DFT results

At the r2SCAN with spin–orbit coupling level, electrons in PdPS (Pbcn) (remark: The undoped crystal's own electrons and holes change the coefficient by 10 μV/K or more up to 10¹⁸ per cm³ at 900 K, and the second set's often at heavier doping and lower temperature too. Those values hang on the gap, and on giving electrons and holes the same relaxation time. r2SCAN usually makes a gap too narrow. HSE06 gives these bands a gap of 1.80 eV) shows a Seebeck coefficient at 600 K and a carrier concentration of 1e+18 cm⁻³ of -676 uV/K, a Seebeck coefficient at 600 K and a carrier concentration of 1e+19 cm⁻³ of -478 uV/K, a Seebeck coefficient at 600 K and a carrier concentration of 1e+20 cm⁻³ of -282 uV/K and a Seebeck coefficient at 600 K and a carrier concentration of 1e+21 cm⁻³ of -102 uV/K.